We ran r2SCAN on hexagonal close-packed La and found that its cell volume is 75.92 Å³, its number of atoms in the cell is 2 and its volume per atom is 37.96 Å³. When RbMg4P2Bi (space group R-3m) is calculated with HSE06, the conventional cell volume (hexagonal axes, 24 atoms) is 648.4 Å³ and the volume per atom is 27.01 Å³. When Fe2O(AsO4) (space group Pnma) is calculated with r²SCAN+U, the cell volume is 389.4 Å³ and the number of formula units Z is 4. When Ta3W13 (space group Amm2) is calculated with r2SCAN, the unit-cell volume is 521.3 Å³, the number of formula units Z is 2 and the volume per atom is 16.29 Å³. When CaSc2PdPt (space group Cmcm) is calculated with PET-MAD-S 1.6 (machine-learned potential), the conventional cell volume (20 atoms) is 452.1 Å³ and the volume per atom is 22.61 Å³. We ran r2SCAN on Rb2LiAlH6 (space group P-3m1) and found that its volume of the unit cell is 145.4 Å³ and its number of formula units Z is 1. When ferberite (FeWO4) (space group P2/c) is calculated with PBE, the cell volume is 134.9 Å³, the number of atoms in the cell is 12 and the volume per atom is 11.24 Å³. We ran PBE on NiCu2Zn (space group P4/mmm) and found that its unit-cell volume (Z = 1) is 47.88 Å³. When chalcopyrite MgSiN2 is calculated with r2SCAN, the volume of the unit cell (Z = 4) is 168.6 Å³ and the volume per atom is 10.54 Å³. We ran rev-vdW-DF2 on MoGeO2 (space group P3m1) and found that its cell volume V is 48.87 Å³ and its number of atoms in the cell is 4. We ran PBEsol on Sc3Ti5N8 (space group R-3m) and found that its cell volume V (hexagonal axes, Z = 3) is 475.0 Å³. When Mg2FeIrAs2 (space group P-1) is calculated with r2SCAN, the unit cell volume (12 atoms) is 201.0 Å³.